{"compound": "BaPdAuSb2", "space_group": "P21/m", "method": "r2SCAN+rVV10", "unit-cell volume (Z = 2) [Å³]": 250.2, "volume per atom [Å³]": 25.02}